Simulation summary

Q: What does r²SCAN+rVV10 give for trigonal cadmium metaarsenate (10$\bar{1}$2)/cubic barium selenide (100)?
A: The interfacial work of separation is 1.15 J/m², the d$_{min}$ (film–substrate) is 2.44 Å and the interface dipole is 2.29 eV.

Task: estimate the r²SCAN+rVV10 result for tetragonal AlInP$_2$(100) [zincblende (110)]/cubic hafnium oxide (110).
Answer: interfacial work of separation 1.36 J/m², d$_{min}$ (film–substrate) 1.71 Å and interface dipole 2.51 eV

Task: estimate the r²SCAN+rVV10 result for Pm-3m Ca3BiN(100) on R-3c AlF3(01-12), fit 3.
Answer: interfacial work of separation 1.51 J/m², d$_{min}$ (film–substrate) 1.83 Å and interface dipole -2.57 eV

Task: estimate the r²SCAN+rVV10 result for hexagonal Nb$_4$AlC$_3$(0001)/orthorhombic platinum dioxide (110) (remark: this method failed a lab check: work of separation).
Answer: interfacial work of separation 5.09 J/m²

Q: What does r²SCAN+rVV10 give for cubic rubidium iodide (110)/cubic germanium telluride (110)?
A: The interfacial work of separation is 0.25 J/m², the d$_{min}$ (film–substrate) is 3.51 Å and the interface dipole is -0.70 eV.

Task: estimate the r²SCAN+rVV10 result for monoclinic alumina(100)/tetragonal germanium dioxide (100).
Answer: interfacial work of separation 0.850 J/m², d$_{min}$ (film–substrate) 1.79 Å and interface dipole -1.07 eV

Q: What does r²SCAN+rVV10 give for Ni(111) on YAlO3(100) (orthorhombic perovskite structure) (remark: this method failed a lab check: a work of adhesion's change between two substrates)?
A: The interfacial work of separation is 1.50 J/m², the work of adhesion (capped at twice the metal surface energy) is 1.50 J/m² and the wetting angle is 113 deg.

Q: What does r²SCAN+rVV10 give for monoclinic zinc metavanadate (001)/orthorhombic Ca$_3$SiO(100), lattice match 2?
A: The interfacial work of separation is 1.66 J/m² and the d$_{min}$ (film–substrate) is 2.22 Å.